BaCoGe (C2/m)
functional: DFT (r2SCAN)
E_hull: 124 meV atom⁻¹
cohesive energy per atom: 3.90 eV per atom
density of states at the Fermi energy: 0.35 per eV per atom
γ_bare: 2.52 mJ/(mol K²)
density ρ: 5.74 g/cm^3

Au2CuTi (Pmmn, No. 59)
functional: DFT (r2SCAN)
E_hull: 60 meV atom⁻¹
cohesive energy per atom: 4.16 eV per atom
density of states at the Fermi energy: 0.59 per eV per atom
γ_bare: 5.52 mJ/(mol K²)
density ρ: 13.5 g/cm^3
spin-orbit-corrected formation energy per atom: -0.338 eV per atom

AgPtPdB (R3m, No. 160)
functional: DFT (r2SCAN)
E_hull: 80 meV atom⁻¹
cohesive energy per atom: 4.87 eV per atom
density of states at the Fermi energy: 0.20 per eV per atom
γ_bare: 1.92 mJ/(mol K²)
density ρ: 12.16 g/cm^3
spin-orbit-corrected formation energy per atom: -0.139 eV per atom

Hf3Mg5 (P4/mmm, No. 123)
functional: DFT (r2SCAN)
E_hull: 28 meV atom⁻¹
cohesive energy per atom: 3.43 eV per atom
density of states at the Fermi energy: 0.65 per eV per atom
γ_bare: 12.32 mJ/(mol K²)
density ρ: 6.09 g/cm^3
spin-orbit-corrected formation energy per atom: 0.023 eV per atom

CuBa2IO6 (I4/mmm, No. 139)
functional: DFT (r2SCAN)
E_hull: 62 meV atom⁻¹
cohesive energy per atom: 4.31 eV per atom
density of states at the Fermi energy: 0.13 per eV per atom
γ_bare: 3.0 mJ/(mol K²)
density ρ: 6.72 g/cm^3
spin-orbit-corrected formation energy per atom: -1.670 eV per atom

Ta2HfC2 (Immm, No. 71)
functional: DFT (r2SCAN)
E_hull: 86 meV atom⁻¹
cohesive energy per atom: 8.27 eV per atom
density of states at the Fermi energy: 0.28 per eV per atom
γ_bare: 3.35 mJ/(mol K²)
density ρ: 13.7 g/cm^3
spin-orbit-corrected formation energy per atom: -0.772 eV per atom

Ga3Y7N2 (Cmmm, No. 65)
functional: DFT (r2SCAN)
E_hull: 77 meV atom⁻¹
cohesive energy per atom: 4.90 eV per atom
density of states at the Fermi energy: 0.35 per eV per atom
γ_bare: 9.7 mJ/(mol K²)
density ρ: 5.44 g/cm^3

ZrSb (P63/mmc, No. 194)
functional: r2SCAN+rVV10
E_hull: 33 meV atom⁻¹
cohesive energy per atom: 5.19 eV per atom
density of states at the Fermi energy: 0.65 per eV per atom
γ_bare: 3.08 mJ/(mol K²)
density ρ: 7.00 g/cm^3
spin-orbit-corrected formation energy per atom: -0.806 eV per atom